PBEsol+DMFT run on Heusler TiFe2Sn finished: electronic heat capacity coefficient γ = 1.284 mJ/(mol K²)
PBEsol+DMFT run on La2Co2I in P-6m2 finished: electronic heat capacity coefficient γ = 17.110 mJ/(mol K²)
r²SCAN run on TaCrSi4 in C2/m finished: energy above hull = 102 meV/atom, cohesive energy = 5.28 eV/atom, states at Fermi level = 0.31 per eV per atom, unenhanced Sommerfeld coefficient = 4.44 mJ/(mol K²), density = 7.28 g/cm³, formation energy with spin-orbit coupling = -0.261 eV/atom
GGA-PBEsol run on Pd2AuIn in P4/mmm finished: lowest optical phonon at the zone centre (negative if imaginary) = 100.7 cm⁻¹, mean linear thermal expansion coefficient at 300 K = 12.59 10⁻⁶/K, mean Grüneisen parameter at 300 K = 2.544, heat capacity at constant pressure at 300 K = 100.00 J/(mol K), entropy at 298.15 K = 160.80 J/(mol K)
r2SCAN+rVV10 run on amorphous C62Si38 at 2.567 g/cm³ (remark: a learned potential made the glass) finished: vibrational entropy at 300 K = 1.21 k_B per atom, zero-point energy = 112 meV/atom
r²SCAN run on ScTi2Ni4Ge4 in Immm finished: energy above hull = 29 meV/atom, cohesive energy = 4.99 eV/atom, states at Fermi level = 0.65 per eV per atom, unenhanced Sommerfeld coefficient = 16.8 mJ/(mol K²), density = 7.15 g/cm³
r²SCAN run on MnFe2Zn in P4/mmm finished: energy above hull = 129 meV/atom, cohesive energy = 3.43 eV/atom, states at Fermi level = 0.63 per eV per atom, unenhanced Sommerfeld coefficient = 5.92 mJ/(mol K²), density = 7.45 g/cm³
r²SCAN run on Sc3ZnIn2 in P4/mmm finished: energy above hull = 7 meV/atom, cohesive energy = 3.56 eV/atom, states at Fermi level = 0.47 per eV per atom, unenhanced Sommerfeld coefficient = 6.60 mJ/(mol K²), density = 5.67 g/cm³